Computed values

Ti₃Ir₂NiSi₃ in P6̄2m, hexagonal by r2SCAN+rVV10 => unit-cell volume 123.6 Å³, number of atoms in the cell 9
AlMoO₃(PO₄) in P1̄, triclinic by r2SCAN+rVV10 => unit-cell volume (Z = 2) 218.8 Å³, volume per atom 10.94 Å³
Y₆MgFe₂ in Immm, orthorhombic by r2SCAN => conventional cell volume 967.3 Å³, number of atoms in the cell 36
GeS₂-II by r2SCAN+rVV10 => conventional cell volume 279.7 Å³, number of atoms in the cell 12
In₆N₅Sb in Cm, monoclinic by PBE => unit cell volume (24 atoms) 448.4 Å³
AsOF in Cc, monoclinic by rVV10 => volume of the unit cell 196.2 Å³, number of formula units Z 4, volume per atom 16.35 Å³
Mo₃Co in Pm3̄n, cubic by PBEsol => conventional cell volume 112.7 Å³, number of formula units Z 2
SnSi₁₃ in R3, rhombohedral by r2SCAN => unit cell volume (hexagonal axes, 42 atoms) 882.4 Å³, volume per atom 21.01 Å³
CuGaSnSe₄ in I4̄, tetragonal by r2SCAN => volume of the unit cell (Z = 2) 352.1 Å³, volume per atom 25.15 Å³
AuSi₇O₁₆ in C2, monoclinic by r2SCAN => unit cell volume (48 atoms) 698.4 Å³
WAl₄ in Cm, monoclinic by r2SCAN => cell volume (Z = 6) 475.5 Å³, volume per atom 15.85 Å³
Nb₃MnP₄ in P6̄m2, hexagonal by r2SCAN+rVV10 => unit cell volume (Z = 4) 493.4 Å³
BaSe₂ in C2/c, monoclinic by r2SCAN+rVV10 => unit-cell volume (Z = 4) 395.5 Å³
TiRh₆Al₅ in Cmmm, orthorhombic by PBEsol => cell volume V 323.8 Å³, number of formula units Z 2, volume per atom 13.49 Å³
ScZr₂N₃ in C2/m, monoclinic by PBEsol => volume of the conventional unit cell 138.9 Å³, number of formula units Z 2
AuCu3-type YPt₃ by PBE => cell volume V (4 atoms) 70.08 Å³
α-CsPbI3 in Pm-3m by PBEsol => conventional cell volume (5 atoms) 245.3 Å³, volume per atom 49.06 Å³
CuSbTe in Pmn2₁, orthorhombic by MACE-MPA-0 (machine-learned potential) => unit cell volume 147.1 Å³, number of formula units Z 2
Ge2Sc2Te5 in P3m1 by rev-vdW-DF2 => cell volume 257.3 Å³, number of atoms in the cell 9
PuPt2Si2 in P4/nmm by PBEsol (remark: not the ground state) => unit cell volume 170.8 Å³, number of formula units Z 2
KRh₂ZnAs in I4/mmm, tetragonal by r2SCAN+rVV10 => unit cell volume 384.8 Å³, number of formula units Z 4
RbSr₂O₆At in R3̄, rhombohedral by HISS+SOC => unit cell volume (hexagonal axes) 524.4 Å³, number of formula units Z 3
HfTa in P3̄m1, trigonal by PBEsol => cell volume V 78.41 Å³, number of atoms in the cell 4, volume per atom 19.60 Å³
Mg₃Zn₂Se₅ in I4̄m2, tetragonal by PET-MAD-S 1.6 (machine-learned potential) => cell volume (20 atoms) 496.9 Å³